At the vdW-DF3-opt2 level, CsTa₃O₆(SeO₃)₂ (P3̄m1) shows a volume of the unit cell (18 atoms) of 280.6 Å³ and a volume per atom of 15.59 Å³.
According to DFT (r2SCAN), Li2HfZn3 (P4/mmm) has a volume of the unit cell of 92.44 Å³ and a number of atoms in the cell of 6.
According to PET-OMat-S (machine-learned potential), nisbite (nickel diantimonide) has a volume of the unit cell of 128.9 Å³ and a number of formula units Z of 2.
At the r2SCAN+U level, Mg₂FeRuO₆ (R3) shows a volume of the unit cell (hexagonal axes, 30 atoms) of 311.7 Å³.
According to DFT-PBEsol, MgLa₂MoO₆ (R3̄) has a volume of the unit cell (hexagonal axes, 30 atoms) of 369.5 Å³ and a volume per atom of 12.32 Å³.
According to r2SCAN+U+rVV10, vanadium tetrachloride (P1̄) has a volume of the unit cell (Z = 4) of 558.6 Å³.
According to hybrid DFT (HSE06), HgMg₂ZnSeTe₃ (Amm2) has a volume of the unit cell of 498.1 Å³, a number of formula units Z of 2 and a volume per atom of 31.13 Å³.
At the r2SCAN+D3(BJ)-ATM level, Sn₃ZnO₄ (Pmm2) shows a volume of the unit cell (8 atoms) of 137.4 Å³.
According to DFT (r2SCAN), LiMgGaAlPbBi (P2₁/m) has a volume of the unit cell of 1750 Å³ and a number of formula units Z of 12.
At the r2SCAN+U level, LiFeCrF₆ (P4₂nm) shows a volume of the unit cell (Z = 2) of 199.8 Å³.
At the PW91 level, Ag₂InSn (Cmmm) shows a volume of the unit cell (Z = 2) of 175.1 Å³.
At the DFT (r2SCAN) level, Ru₃Si (I4̄) shows a volume of the unit cell of 426.6 Å³ and a number of atoms in the cell of 32.
At the DFT (r2SCAN) level, MgRhAu (Cmcm) shows a volume of the unit cell of 190.1 Å³ and a number of atoms in the cell of 12.
At the DFT-PBEsol level, CuHg2AlSeS3 (Cm) shows a volume of the unit cell (16 atoms) of 355.4 Å³ and a volume per atom of 22.22 Å³.
According to MACE-MPA-0 (machine-learned potential), TlInCdGeSe4 (I222) has a volume of the unit cell of 455.3 Å³ and a number of formula units Z of 2.
At the revPBE level, KCN (Pmmn) shows a volume of the unit cell (6 atoms) of 153.9 Å³ and a volume per atom of 25.65 Å³.
At the SevenNet-l3i5+D3(BJ) (machine-learned potential) level, Sr2Sc2O5 (P4/mmm) shows a volume of the unit cell (9 atoms) of 130.3 Å³.
At the SevenNet-l3i5 (machine-learned potential) level, rutile hafnium oxide shows a volume of the unit cell (Z = 2) of 76.34 Å³ and a volume per atom of 12.72 Å³.
According to r2SCAN+D4, BSeF (Amm2) has a volume of the unit cell (Z = 2) of 117.9 Å³.
According to DFT (r2SCAN), VSiB (I41/amd) has a volume of the unit cell of 238.3 Å³ and a number of formula units Z of 8.
At the PET-MAD-S 1.6 (machine-learned potential) level, CuAu-ordered GaSb₀.₅As₀.₅ (P4̄m2) shows a volume of the unit cell (4 atoms) of 103.1 Å³ and a volume per atom of 25.78 Å³.
At the DFT (r2SCAN) level, diiron phosphide (Pnma) (remark: doubtful: it relaxed to a cell whose proportions differ from the given one's by over 8%) shows a volume of the unit cell of 133.2 Å³, a number of atoms in the cell of 12 and a volume per atom of 11.10 Å³.
According to DFT (r2SCAN), La₂MgGeO₆ (Fdd2) has a volume of the unit cell of 1885 Å³, a number of formula units Z of 16 and a volume per atom of 11.78 Å³.
According to BLYP, SrLaBiZrO₆ (R3) has a volume of the unit cell (hexagonal axes) of 513.8 Å³ and a number of formula units Z of 3.
At the DFT (r2SCAN) level, TaNb₂WCo₈ (P3m1) shows a volume of the unit cell (12 atoms) of 146.5 Å³.
According to DFT-PBEsol, Re₂Al (I4/mmm) has a volume of the unit cell of 84.52 Å³, a number of atoms in the cell of 6 and a volume per atom of 14.09 Å³.
At the DFT (r2SCAN) level, Rb₃Nb₂AsSe₁₁ (Cc) shows a volume of the unit cell (Z = 4) of 2076 Å³.
According to PET-OMAD-S (machine-learned potential), GeSi₂N₄ (P2₁/m) has a volume of the unit cell (14 atoms) of 155.2 Å³ and a volume per atom of 11.09 Å³.
At the hybrid DFT (HSE06) level, NaLiZrSe3 (C2/m) shows a volume of the unit cell of 537.7 Å³ and a number of formula units Z of 4.
At the DFT-PBEsol level, B₅P₂AsSb₂ (R3m) shows a volume of the unit cell (hexagonal axes) of 434.4 Å³ and a number of atoms in the cell of 30.
According to DFT-PBEsol, SnSi₂CO₈ (C2) has a volume of the unit cell of 287.9 Å³, a number of atoms in the cell of 24 and a volume per atom of 12.00 Å³.
According to DFT-PBEsol, ferroelectric LiNbO3 (R3c) has a volume of the unit cell (hexagonal axes) of 315.7 Å³ and a number of atoms in the cell of 30.